First-principles data

Compound	Symmetry	System	Method	Result
Fe3Pt2Pd	P4/mmm, tetragonal	120-degree spiral spin configuration	DFT-r2SCAN	electronic density of states near the Fermi level (within about 0.4 eV) 1.018 states/eV per atom; maximum spin magnetic moment on a single atom 3.259 Bohr magnetons; energy difference E − E(ferromagnetic start) 275.0 meV per Fe atom
Ta3Nb2CrC6	P3m1, trigonal	-4.5% strain applied along the [1-100] axis	DFT (LDA)	electronic density of states near the Fermi level (within about 0.4 eV) 0.415 states/eV per atom; spin polarisation in the vicinity of the Fermi level 15.39 %; maximum spin magnetic moment on a single atom 1.362 Bohr magnetons
zinc-blende GaBi	-	-	DFT-PBEsol	electronic density of states near the Fermi level (within about 0.4 eV) 0.119 states/eV per atom; largest normal-mode wavenumber at the simulation cell's Brillouin-zone center 185.6 cm⁻¹
Ca4Ag3Bi	R-3m, rhombohedral	Bi_Ca^{0} (next to 5 Ag, 3 Bi and 6 Ca), 32-site supercell	DFT-r2SCAN	electronic density of states near the Fermi level (within about 0.4 eV) 0.448 states/eV per atom
Mg2RhAl3	R-3m, rhombohedral	Co_Rh, site fraction 1/4	DFT-r2SCAN	electronic density of states near the Fermi level (within about 0.4 eV) 0.359 states/eV per atom
PtNi2Cu3Al6	P4mm, tetragonal	-	DFT-PBEsol	electronic density of states near the Fermi level (within about 0.4 eV) 0.260 states/eV per atom
HfCr2N	Cmmm, orthorhombic	-	DFT-r2SCAN	electronic density of states near the Fermi level (within about 0.4 eV) 0.832 states/eV per atom
LaPdGa	Imm2, orthorhombic	-	r²SCAN-L	electronic density of states near the Fermi level (within about 0.4 eV) 0.661 states/eV per atom
V2Sn3S10	C2/m	-	HSE03	electronic density of states near the Fermi level (within about 0.4 eV) 0.107 states/eV per atom; spin polarisation in the vicinity of the Fermi level 70.17 %; maximum spin magnetic moment on a single atom 1.198 Bohr magnetons
V5W2Cr	I4/mmm, tetragonal	-	DFT-HSE06	electronic density of states near the Fermi level (within about 0.4 eV) 0.875 states/eV per atom
TaIrP	Pnma, orthorhombic	-	AM05	electronic density of states near the Fermi level (within about 0.4 eV) 0.648 states/eV per atom
AlB2-type TiB2	P6/mmm, hexagonal	-	HSE12s	electronic density of states near the Fermi level (within about 0.4 eV) 0.115 states/eV per atom
ZnZrRh	P4/nmm, tetragonal	-	vdW-DF3-opt1	electronic density of states near the Fermi level (within about 0.4 eV) 0.603 states/eV per atom
Ag3GeS4	Pmn21, orthorhombic	-	SOGGA	electronic density of states near the Fermi level (within about 0.4 eV) 0.597 states/eV per atom
Mn2Hf2CSi2	I4/mmm, tetragonal	spin-polarized, FM	r²SCAN+SOC	electronic density of states near the Fermi level (within about 0.4 eV) 0.500 states/eV per atom; maximum spin magnetic moment on a single atom 1.194 Bohr magnetons; maximum absolute m_orb over all atomic sites 0.018 Bohr magnetons
La2PdAs2	P63/mmc	neutral La-on-Pd antisite, 30-atom cell	DFT-PBEsol	electronic density of states near the Fermi level (within about 0.4 eV) 0.352 states/eV per atom
Fe2Ni9Pb	P4/mmm, tetragonal	-	BEEF-vdW	electronic density of states near the Fermi level (within about 0.4 eV) 0.852 states/eV per atom; spin polarisation in the vicinity of the Fermi level -49.42 %; maximum spin magnetic moment on a single atom 2.957 Bohr magnetons
ScCo2NiC	P4/mmm, tetragonal	-	DFT-HSE06	electronic density of states near the Fermi level (within about 0.4 eV) 0.276 states/eV per atom
Hf3Te2	I4/mmm, tetragonal	Sc_Hf (10-fold site), site fraction 1/15	DFT-r2SCAN	electronic density of states near the Fermi level (within about 0.4 eV) 0.548 states/eV per atom
YRh4Si2	P42/mnm, tetragonal	Rh_Si^{0}, 28-site supercell	DFT-r2SCAN	electronic density of states near the Fermi level (within about 0.4 eV) 0.648 states/eV per atom
C14 TaCo2	P63/mmc, hexagonal	[11-20] axis strained by +4.5%, remaining dimensions unchanged	DFT-PBEsol	electronic density of states near the Fermi level (within about 0.4 eV) 1.503 states/eV per atom; energy relative to the unstrained structure 32.00 meV per atom; stress along the uniaxial loading direction (positive for tension) 17.76 GPa
Ta3Ru3GeSi2	P-62m, hexagonal	-	AM05	electronic density of states near the Fermi level (within about 0.4 eV) 0.625 states/eV per atom
Si7C5Ge2	Imm2, orthorhombic	Sb_Ge, site fraction 1/4	DFT (LDA)	electronic density of states near the Fermi level (within about 0.4 eV) 0.112 states/eV per atom
MnCu2O5	C2/m	neutral Mn-on-Cu antisite (4-fold site), 32-atom cell	r²SCAN+rVV10	electronic density of states near the Fermi level (within about 0.4 eV) 0.250 states/eV per atom; spin polarisation in the vicinity of the Fermi level 64.67 %; net spin magnetisation per cell 7.995 Bohr magnetons; maximum spin magnetic moment on a single atom 2.801 Bohr magnetons